Computed values

A Sᵢ center in Hg₂ZnS₃ [Cmc2₁] was studied in HSE (remark: further charges may be stable), where its (2+/0) CTL above the VBM equals 0.59 eV and its (2+/0) CTL below the CBM equals 0.67 eV.
Within DFT-LDA, CsVCl6 [R-3] is found to have a lowest q = 0 optical phonon frequency ν_opt (minus sign if imaginary) of 63.79 1/cm.
Ge₂Te₃ [P1] was studied in perturbation theory (r²SCAN), where its ion-clamped dielectric constant passed to AMSET equals 8.5.
CrRh₆Zn [P4/mmm] was studied in r²SCAN, where its Cr-site V_zz equals -0.42 ×10²¹ V/m², its EFG asymmetry parameter η at the Cr site equals 0.00, its magnitude of the Cr quadrupole coupling constant equals 1.52 MHz, its highest pure quadrupole resonance frequency of chromium equals 0.762 MHz, its Zn-site V_zz equals 0.73 ×10²¹ V/m² and its EFG asymmetry parameter η at the Zn site equals 0.00.
Ir substituting for V in D022 VPt3 [I4/mmm] (20% Ir) was studied in r²SCAN, where its electronic density of states near the Fermi level (within about 0.4 eV) equals 0.827 states/eV per atom, its spin polarisation near the Fermi level equals 29.77 %, its total spin magnetic moment of the cell equals 3.519 Bohr magnetons and its highest spin magnetic moment among all atomic sites equals 1.321 Bohr magnetons.
Within r²SCAN+rVV10 and r²SCAN, WMo3Se8 [P-6m2] (remark: signs depend on the cell's orientation) is found to have an e22 of 0.04 C m⁻².
a-Zn₀.₆₆Si₀.₂₆W₀.₀₈Ox was studied in r²SCAN+rVV10 (remark: a learned potential made the glass), where its isochoric specific heat capacity from harmonic phonons at 100 K equals 0.230 J/(g K), its isochoric specific heat capacity from harmonic phonons at 150 K equals 0.325 J/(g K), its isochoric specific heat capacity from harmonic phonons at 200 K equals 0.398 J/(g K), its isochoric specific heat capacity from harmonic phonons at 250 K equals 0.454 J/(g K), its isochoric specific heat capacity from harmonic phonons at 300 K equals 0.497 J/(g K) and its isochoric specific heat capacity from harmonic phonons at 400 K equals 0.557 J/(g K).
Within r²SCAN, Ni₂PtCu [I-4m2] is found to have a Cu-site V_zz of -0.49 ×10²¹ V/m², an EFG asymmetry parameter η at the Cu site of 0.00, a magnitude of the Cu quadrupole coupling constant of 2.60 MHz and a highest pure quadrupole resonance frequency of copper of 1.30 MHz.